Computed values

[HSE06+D3(BJ)] HfZr2S4Se2 [No. 164]: cell volume = 198.9 Å³, number of formula units Z = 1, volume per atom = 22.10 Å³
[r²SCAN] Li4H [No. 166]: volume of the unit cell (hexagonal axes, 15 atoms) = 227.8 Å³, volume per atom = 15.19 Å³
[GGA-PBEsol] MoCo7 [Pmmm]: cell volume V (Z = 1) = 87.03 Å³
[GGA-PBEsol] In3SbTe2 [C2/m]: cell volume = 341.8 Å³, number of atoms in the cell = 12
[r²SCAN+rVV10] TlCeAgS3 [Cmcm]: unit-cell volume (Z = 4) = 587.0 Å³, volume per atom = 24.46 Å³
[GGA-PBEsol] CsPbIClBr [No. 47]: cell volume V (5 atoms) = 208.6 Å³
[HSE12s] CaMgCu [I4mm]: volume of the conventional unit cell (6 atoms) = 141.0 Å³
[MS0] TiVCo2Sb2 [No. 115]: unit cell volume (Z = 1) = 98.18 Å³
[r²SCAN] Y6In2O [No. 225]: volume of the unit cell (36 atoms) = 913.0 Å³, volume per atom = 25.36 Å³
[r²SCAN-L] Nb2CrRu [No. 225]: conventional cell volume (16 atoms) = 245.6 Å³, volume per atom = 15.35 Å³
[r²SCAN+D3] CsYCdSe3 [No. 63]: unit cell volume (Z = 4) = 748.1 Å³, volume per atom = 31.17 Å³
[r²SCAN+rVV10] KMnCl3 (potassium manganese trichloride) [No. 74]: cell volume (Z = 4) = 482.2 Å³